DFT results

Within Hartree-Fock, ecandrewsite (ZnTiO3) is found to have a unit cell volume (hexagonal axes, Z = 6) of 316.7 Å³.

Within DFT-LDA, Ga2AlAs3 (Imm2) is found to have a unit cell volume of 267.0 Å³ and a number of atoms in the cell of 12.

Within PET-OMat-S+D3(BJ) (machine-learned potential), Na3LiC4N4 (No. 6) (remark: doubtful: it relaxed to a cell whose proportions differ from the given one's by over 8%) is found to have a cell volume V of 255.3 Å³ and a number of atoms in the cell of 12.

inverse spinel Mg2SnO4 (No. 74) was studied in rigid-ion Morse (force field), where its cell volume V (28 atoms) equals 325.7 Å³.

Within rev-vdW-DF2, PbSiCO (No. 156) is found to have a unit-cell volume of 58.21 Å³, a number of atoms in the cell of 4 and a volume per atom of 14.55 Å³.

Within GGA-PBEsol, La3InS6 (No. 146) is found to have a conventional cell volume (hexagonal axes) of 801.3 Å³, a number of atoms in the cell of 30 and a volume per atom of 26.71 Å³.

Within bond-order (force field), Cd4TeSe3 (No. 215) is found to have a unit cell volume of 232.6 Å³ and a number of formula units Z of 1.

Within vdW-DF-cx, SrMgAu2Ga2 (No. 164) is found to have a conventional cell volume of 128.4 Å³ and a number of formula units Z of 1.